DFT results

We ran r2SCAN+SOC on AsRhSb in P2$_1$/c (remark: The undoped crystal's own electrons and holes change the coefficient by 10 μV/K or more up to 10¹⁹ per cm³ at 600 K and up to 10²⁰ at 900 K, and the second set's often at heavier doping and lower temperature too. Those values hang on the gap, and on giving electrons and holes the same relaxation time. r2SCAN usually makes a gap too narrow. HSE06 gives these bands a gap of 0.59 eV) and found that its undoped conductivity σ divided by scattering time τ at 300 K is 0.0019 ×10¹⁸ per Ω m s, its undoped conductivity σ divided by scattering time τ at 600 K is 0.27 ×10¹⁸ per Ω m s and its undoped conductivity σ divided by scattering time τ at 900 K is 1.9 ×10¹⁸ per Ω m s.
We ran r2SCAN+SOC on Mg2C3 in C2/m and found that its undoped conductivity σ divided by scattering time τ at 900 K is 9.2e-05 ×10¹⁸ per Ω m s.